{"formula": "tetragonal AuFeLa2N", "sg": "P4/mmm, no. 123", "xc": "r2SCAN meta-GGA", "cell volume [Å³]": 104.7, "number of formula units Z": 1}
{"formula": "tetragonal LuNiPt2", "sg": "P4/mmm, no. 123", "xc": "BEEF-vdW", "cell volume [Å³]": 65.56, "number of formula units Z": 1}
{"formula": "orthorhombic Cd3MgSeTe3", "sg": "Amm2, no. 38", "xc": "HSE06 hybrid DFT", "cell volume [Å³]": 532.3, "number of formula units Z": 2}
{"formula": "tetragonal cadmium monoxide", "sg": "I4/m, no. 87", "xc": "PET-OMat-S (machine-learned potential)", "cell volume (16 atoms) [Å³]": 323.5}
{"formula": "CaAgP", "sg": "P63/mmc", "xc": "DFT (PBEsol)", "cell volume (Z = 2) [Å³]": 121.0}
{"formula": "orthorhombic BiGa2In2P3", "sg": "Cmm2, no. 35", "xc": "r2SCAN meta-GGA", "cell volume (Z = 2) [Å³]": 409.4}
{"formula": "HfNb2AlC2", "sg": "P63/mmc", "xc": "SOGGA", "cell volume (Z = 2) [Å³]": 162.4}
{"formula": "rhombohedral lithium zinc arsenide", "sg": "R-3m, no. 166", "xc": "r2SCAN+rVV10", "cell volume (hexagonal axes) [Å³]": 354.3, "number of atoms in the cell": 18, "volume per atom [Å³]": 19.68}
{"formula": "Sn5C", "sg": "P3m1", "xc": "PET-OMAD-S (machine-learned potential)", "cell volume [Å³]": 166.4, "number of atoms in the cell": 6}
{"formula": "CaP2SO9", "sg": "P21", "xc": "r2SCAN meta-GGA", "cell volume (Z = 2) [Å³]": 343.2, "volume per atom [Å³]": 13.20}
{"formula": "Sc4FeZn", "sg": "P4/mmm", "xc": "HSE06 hybrid DFT", "cell volume [Å³]": 118.9, "number of formula units Z": 1}
{"formula": "orthorhombic ordered Mg0.25Cd0.125Hg0.125Zn0.5Te", "sg": "Amm2, no. 38", "xc": "SG4", "cell volume [Å³]": 983.0, "number of atoms in the cell": 32}
{"formula": "LiTm2PS2", "sg": "P-3m1", "xc": "r2SCAN meta-GGA", "cell volume (6 atoms) [Å³]": 122.5}
{"formula": "tetragonal GeW", "sg": "P4/nmm, no. 129", "xc": "PET-MAD-S 1.6 (machine-learned potential)", "cell volume (Z = 2) [Å³]": 60.43, "volume per atom [Å³]": 15.11}
{"formula": "hexagonal Mn3Pt", "sg": "P63/mmc, no. 194", "xc": "HSE12s", "remark": "doubtful: a missing or small moment may come from starting with too little spin, or none", "cell volume [Å³]": 91.70, "number of formula units Z": 2, "volume per atom [Å³]": 11.46}
{"formula": "hexagonal CFO3RbSr", "sg": "P-6m2, no. 187", "xc": "SevenNet-0 (machine-learned potential)", "cell volume [Å³]": 121.0, "number of formula units Z": 1}